{"formula": "Ba2 Cl1 Ga1 O7 Si2", "sg": "P4bm, #100", "xc": "HSE06", "formation energy [eV/atom]": -2.81}
{"formula": "ScAu2In2", "sg": "Pmmn", "xc": "r²SCAN", "formation energy [eV/atom]": -0.57}